Calculated properties

crystal  space group  method  formation energy relative to the convex hull [meV per atom]  cohesive energy (E_coh) [eV per atom]  ρ [g/cm^3]
monoclinic As2 Ba1 S4  #9  r2SCAN+rVV10  58  3.80  3.66